Computed values

Formula & Space group & Theory & Remark & Result \\
\hline
orthorhombic molybdenum rhodium phosphide MoRhP & Pnma, orthorhombic & r²SCAN & - & cell volume V 162.6 Å³; number of atoms in the cell 12 \\
LiZn2GaCd & I-4m2 & AM05 & - & cell volume V (10 atoms) 191.5 Å³; volume per atom 19.15 Å³ \\
orthorhombic Mn-Pd-Zn compound MnPdZn & Pnma, orthorhombic & r²SCAN & - & cell volume V (Z = 4) 173.2 Å³ \\
orthorhombic Ni-In compound Ni$_2$In & Pnma, orthorhombic & PBEsol & - & cell volume V (12 atoms) 160.0 Å³ \\
MnP-type PdGe & - & HSE06 & - & cell volume V 128.0 Å³; number of atoms in the cell 8 \\
orthorhombic Ba-Ir-Ga compound BaIr$_2$Ga$_5$ & Immm, orthorhombic & vdW-DF-cx & - & cell volume V 313.7 Å³; number of atoms in the cell 16 \\
tetragonal EuSbS$_2$F & P4/nmm, tetragonal & r²SCAN+rVV10 & - & cell volume V 207.6 Å³; number of atoms in the cell 10 \\
tetragonal Na-Mn-Bi compound NaMnBi & P4/nmm, tetragonal & r²SCAN+rVV10 & - & cell volume V (6 atoms) 154.1 Å³ \\
rhombohedral NaSbTe$_2$ & R$\bar{3}$m, rhombohedral & r²SCANh & - & cell volume V (hexagonal axes) 378.6 Å³; number of atoms in the cell 12; volume per atom 31.55 Å³ \\
orthorhombic cesium rubidium potassium iodide Cs$_2$RbKI$_4$ & Cmmm, orthorhombic & LDA & - & cell volume V 740.3 Å³; number of formula units Z 2 \\
trigonal titanium oxide TiO$_2$ & P3$_1$21, trigonal & PBEsol & - & cell volume V 176.3 Å³; number of atoms in the cell 9 \\
triclinic rhodium vanadium sulfide RhVS$_4$ & P1, triclinic & r²SCAN+rVV10 & - & cell volume V 1299 Å³; number of atoms in the cell 78; volume per atom 16.66 Å³ \\
monoclinic lithium titanium oxide Li$_7$Ti$_4$O$_{12}$ & P2/m, monoclinic & r²SCAN+U & - & cell volume V 213.4 Å³; number of atoms in the cell 23 \\
rhombohedral InAl$_4$AsSb$_4$ & R3m, rhombohedral & SevenNet-l3i5 (machine-learned potential) & - & cell volume V (hexagonal axes) 903.5 Å³; number of formula units Z 3 \\
orthorhombic tantalum niobium carbide Ta$_3$Nb$_2$C$_5$ & Immm, orthorhombic & r²SCAN & - & cell volume V 223.3 Å³; number of formula units Z 2 \\
triclinic Si$_2$Te$_3$S & P1, triclinic & r²SCAN+D3(BJ) & - & cell volume V (6 atoms) 198.1 Å³ \\
Al5NAs4 & Imm2 & GFN1-xTB (tight binding) & - & cell volume V 383.7 Å³; number of atoms in the cell 20 \\
tetragonal cerium boride CeB$_4$ & P4/mbm, tetragonal & PBEsol & - & cell volume V 205.4 Å³; number of formula units Z 4; volume per atom 10.27 Å³ \\
tetragonal Fe-Co-Ni compound Fe$_2$CoNi & P4/mmm, tetragonal & MACE-MPA-0 (machine-learned potential) & doubtful: it relaxed to a cell whose proportions differ from the given one's by over 8% & cell volume V (12 atoms) 140.5 Å³ \\
RuCd2H6 & R-3 & r²SCAN+rVV10 & - & cell volume V (hexagonal axes) 244.6 Å³; number of formula units Z 3; volume per atom 9.060 Å³ \\
L10 NbIr & - & revPBE & - & cell volume V (2 atoms) 32.42 Å³; volume per atom 16.21 Å³ \\
monoclinic promethium erbium indium telluride PmErIn$_2$Te$_4$ & P2/m, monoclinic & r²SCAN+rVV10 & - & cell volume V (Z = 1) 268.3 Å³ \\
NaLaGeO4 & P4/nmm & r²SCAN & - & cell volume V (14 atoms) 177.5 Å³ \\
monoclinic Ag-Cu-Sn compound Ag$_3$Cu$_3$Sn$_2$ & Pm, monoclinic & PET-OMat-S (machine-learned potential) & - & cell volume V (Z = 2) 273.5 Å³ \\